DFT results

r2SCAN run on BiNiHf (space group Pmma) finished: cell volume V = 134.6 Å³, number of formula units Z = 2
PET-MAD-S 1.6 (machine-learned potential) run on VHf3C3N (space group R3m) finished: cell volume V (hexagonal axes) = 273.2 Å³, number of atoms in the cell = 24, volume per atom = 11.38 Å³